When sanbornite (BaSi2O5) is calculated with r2SCAN meta-GGA, the total spin moment is 0.00 μB per formula unit.
We ran DFT (PBEsol) on iron nickel silicide (Fe64NiSi63) (Pm-3m, no. 221) and found that its total spin moment is 0.00 μB per formula unit.
We ran r2SCAN meta-GGA on PaIr2Ga intermetallic (P6_3/mmc, no. 194) and found that its total spin moment is 0.00 μB per formula unit.
We ran r2SCAN meta-GGA on barium germanide (BaGe2) (P6_3mc, no. 186) and found that its total spin moment is 0.00 μB per formula unit.
We ran r2SCAN meta-GGA on calcium nickel palladium oxide (Ca2NiPdO6) (C2/m, no. 12) and found that its total spin moment is 0.00 μB per formula unit.
When nickel titanium oxide (Ni3TiO5) (P3, no. 143) is calculated with r2SCAN+U (remark: the magnetic order is undecided), the total spin moment is 0.67 μB per formula unit.
When UCo4B (P6/mmm) is calculated with r2SCAN meta-GGA, the total spin moment is 1.34 μB per formula unit.
We ran DFT (PBEsol) on beta-Fe2PO5 (remark: not the ground state) and found that its total spin moment is 8.99 μB per formula unit.